Simulation summary

B20 MnSi (P2_13) / PET-OMat-S (machine-learned potential) / unit cell volume (Z = 4) 92.46 Å³
ordered Mg0.25Cd0.25Zn0.5BeTe2 (P1) / r2SCAN / unit cell volume (16 atoms) 427.4 Å³ / volume per atom 26.71 Å³
SnHfGe4Si2O16 (Cm) / r2SCAN / unit cell volume (Z = 2) 463.4 Å³
HgAgLiI4 (I-4) / r2SCAN+rVV10 / unit cell volume 502.0 Å³ / number of formula units Z 2 / volume per atom 35.86 Å³
ordered Mg0.5Zn0.5O (Cm) / PBEsol / unit cell volume 284.1 Å³ / number of atoms in the cell 24
Al3TiSc12 (P4/mmm) / r2SCAN / unit cell volume (16 atoms) 354.6 Å³
TeAsI (C2) / r2SCAN+D3(BJ) / unit cell volume (24 atoms) 792.4 Å³ / volume per atom 33.02 Å³
PdNi9V2 (P4/mmm) / r2SCAN / unit cell volume 133.3 Å³ / number of atoms in the cell 12